DFT results

## Mn2Ge (space group I4/mmm, No. 139)
r2SCAN results
manganese 3d density of states at the Fermi energy per eV per manganese atom: 0.56
germanium 4s density of states at the Fermi energy per eV per germanium atom: 0.009
germanium 4p density of states at the Fermi energy per eV per germanium atom: 0.29

## Ca4Ni4Sn3 (space group Cmcm, No. 63)
r2SCAN results
calcium 3d density of states at the Fermi energy per eV per calcium atom: 0.23
nickel 3d density of states at the Fermi energy per eV per nickel atom: 0.61
tin 5s density of states at the Fermi energy per eV per tin atom: 0.022
tin 5p density of states at the Fermi energy per eV per tin atom: 0.46

## La2Pd5Zn5 (space group Pmmm, No. 47)
r2SCAN results
lanthanum 5d density of states at the Fermi energy per eV per lanthanum atom: 1.25
lanthanum 4f density of states at the Fermi energy per eV per lanthanum atom: 0.087
palladium 4d density of states at the Fermi energy per eV per palladium atom: 0.21
zinc 3d density of states at the Fermi energy per eV per zinc atom: 0.013

## Ca2CuIn6Sn2 (space group P4/mmm, No. 123)
r2SCAN results
calcium 3d density of states at the Fermi energy per eV per calcium atom: 0.37
copper 3d density of states at the Fermi energy per eV per copper atom: 0.11
indium 5s density of states at the Fermi energy per eV per indium atom: 0.11
indium 5p density of states at the Fermi energy per eV per indium atom: 0.39
tin 5s density of states at the Fermi energy per eV per tin atom: 0.13
tin 5p density of states at the Fermi energy per eV per tin atom: 0.37

## LuFe6Ge6 (space group P6/mmm, No. 191)
r2SCAN results
lutetium 5d density of states at the Fermi energy per eV per lutetium atom: 0.57
lutetium 4f density of states at the Fermi energy per eV per lutetium atom: 0.003
iron 3d density of states at the Fermi energy per eV per iron atom: 0.51
germanium 4s density of states at the Fermi energy per eV per germanium atom: 0.033
germanium 4p density of states at the Fermi energy per eV per germanium atom: 0.15

## V9Cr3B8 (space group P2/m, No. 10)
r2SCAN results
vanadium 3d density of states at the Fermi energy per eV per vanadium atom: 0.45
chromium 3d density of states at the Fermi energy per eV per chromium atom: 0.62
boron 2p density of states at the Fermi energy per eV per boron atom: 0.067

## TiPtSi (space group P2_1/m, No. 11)
r2SCAN results
titanium 3d density of states at the Fermi energy per eV per titanium atom: 0.82
platinum 5d density of states at the Fermi energy per eV per platinum atom: 0.13
silicon 3p density of states at the Fermi energy per eV per silicon atom: 0.070

## ordered Ba1.5Ca1.5Ag2 (space group Amm2, No. 38)
r2SCAN results
barium 5d density of states at the Fermi energy per eV per barium atom: 1.03
calcium 3d density of states at the Fermi energy per eV per calcium atom: 0.61
silver 4d density of states at the Fermi energy per eV per silver atom: 0.029

## MgZr6Zn23 (space group Fm-3m, No. 225)
r2SCAN results
zirconium 4d density of states at the Fermi energy per eV per zirconium atom: 0.76
zinc 3d density of states at the Fermi energy per eV per zinc atom: 0.008

## Sc2MgHfN (space group P4/mmm, No. 123)
r2SCAN results
scandium 3d density of states at the Fermi energy per eV per scandium atom: 0.56
hafnium 5d density of states at the Fermi energy per eV per hafnium atom: 0.74
nitrogen 2p density of states at the Fermi energy per eV per nitrogen atom: 0.033

## CuAg4 (space group C2/m, No. 12)
r2SCAN results
copper 3d density of states at the Fermi energy per eV per copper atom: 0.089
silver 4d density of states at the Fermi energy per eV per silver atom: 0.039

## CrRh4Ge2 (space group R-3m, No. 166)
r2SCAN results
chromium 3d density of states at the Fermi energy per eV per chromium atom: 0.58
rhodium 4d density of states at the Fermi energy per eV per rhodium atom: 0.32
germanium 4s density of states at the Fermi energy per eV per germanium atom: 0.004
germanium 4p density of states at the Fermi energy per eV per germanium atom: 0.039

## ZnTi4N3 (space group P6_3/mmc, No. 194)
r2SCAN results
zinc 3d density of states at the Fermi energy per eV per zinc atom: 0.034
titanium 3d density of states at the Fermi energy per eV per titanium atom: 0.90
nitrogen 2p density of states at the Fermi energy per eV per nitrogen atom: 0.069

## Ni3Ir (space group Pmm2)
r2SCAN results
nickel 3d density of states at the Fermi energy per eV per nickel atom: 1.49
iridium 5d density of states at the Fermi energy per eV per iridium atom: 0.99

## CaZnIn4 (space group Cmcm)
r2SCAN results
calcium 3d density of states at the Fermi energy per eV per calcium atom: 0.31
zinc 3d density of states at the Fermi energy per eV per zinc atom: 0.010
indium 5s density of states at the Fermi energy per eV per indium atom: 0.12
indium 5p density of states at the Fermi energy per eV per indium atom: 0.29

## La2Ru2Ir3B4 (space group Fmmm, No. 69)
r2SCAN results
lanthanum 5d density of states at the Fermi energy per eV per lanthanum atom: 0.44
lanthanum 4f density of states at the Fermi energy per eV per lanthanum atom: 0.10
ruthenium 4d density of states at the Fermi energy per eV per ruthenium atom: 1.07
iridium 5d density of states at the Fermi energy per eV per iridium atom: 0.34
boron 2p density of states at the Fermi energy per eV per boron atom: 0.32

## Rb3Tl2US6 (space group C2/m, No. 12)
r2SCAN+rVV10 results
thallium 6s density of states at the Fermi energy per eV per thallium atom: 0.39
thallium 6p density of states at the Fermi energy per eV per thallium atom: 0.009
uranium 6d density of states at the Fermi energy per eV per uranium atom: 0.12
uranium 5f density of states at the Fermi energy per eV per uranium atom: 0.83
sulfur 3p density of states at the Fermi energy per eV per sulfur atom: 0.17

## Sc3Rh5B2 (space group P4/mbm, No. 127)
r2SCAN results
scandium 3d density of states at the Fermi energy per eV per scandium atom: 0.32
rhodium 4d density of states at the Fermi energy per eV per rhodium atom: 0.29
boron 2p density of states at the Fermi energy per eV per boron atom: 0.23

## Ca5P3 (space group P6_3/mcm, No. 193)
r2SCAN results
calcium 3d density of states at the Fermi energy per eV per calcium atom: 0.056
phosphorus 3p density of states at the Fermi energy per eV per phosphorus atom: 0.014

## Hf2Pd8P (space group Immm, No. 71)
r2SCAN results
hafnium 5d density of states at the Fermi energy per eV per hafnium atom: 0.30
palladium 4d density of states at the Fermi energy per eV per palladium atom: 0.11
phosphorus 3p density of states at the Fermi energy per eV per phosphorus atom: 0.19

## A15 Ta3Au
r2SCAN results
tantalum 5d density of states at the Fermi energy per eV per tantalum atom: 1.65
gold 5d density of states at the Fermi energy per eV per gold atom: 0.32

## Mn7Pd9 (space group I4/mmm, No. 139)
r2SCAN results
manganese 3d density of states at the Fermi energy per eV per manganese atom: 0.15
palladium 4d density of states at the Fermi energy per eV per palladium atom: 0.10

## Ba2AuIn4Ge3 (space group P-4m2, No. 115)
r2SCAN results
barium 5d density of states at the Fermi energy per eV per barium atom: 0.35
gold 5d density of states at the Fermi energy per eV per gold atom: 0.053
indium 5s density of states at the Fermi energy per eV per indium atom: 0.11
indium 5p density of states at the Fermi energy per eV per indium atom: 0.24
germanium 4s density of states at the Fermi energy per eV per germanium atom: 0.078
germanium 4p density of states at the Fermi energy per eV per germanium atom: 0.22

## FeI2F2 (space group Cmmm, No. 65)
r2SCAN+U+rVV10 results
iron 3d density of states at the Fermi energy per eV per iron atom: 0.019
iodine 5p density of states at the Fermi energy per eV per iodine atom: 0.25
fluorine 2p density of states at the Fermi energy per eV per fluorine atom: 0.006